SnSiSe4 (C2); MACE-MPA-0 (machine-learned potential); conventional cell volume 796.4 Å³; number of atoms in the cell 24
MnCoNi6 (P4/mmm); PET-OMat-S (machine-learned potential); unit-cell volume 88.58 Å³; number of formula units Z 1
Ti10CuSn7 (P-31m); DFT (r2SCAN); conventional cell volume 330.1 Å³; number of atoms in the cell 18
Zn8S5Te3 (P3m1); DFT-PBEsol; unit cell volume 357.3 Å³; number of formula units Z 1
CeIrSi3 (I4mm); HSE12s (remark: doubtful); unit cell volume (10 atoms) 176.2 Å³
Lu8Bi7SiO32 (C2); r2SCANh; unit-cell volume 1182 Å³; number of formula units Z 2
Ta3Nb3Cd3Ag (Amm2); optPBE-vdW; cell volume 386.0 Å³; number of formula units Z 2
Ni2Rh2Al5Si3 (Fmm2); PET-OMat-S (machine-learned potential); unit cell volume (48 atoms) 729.7 Å³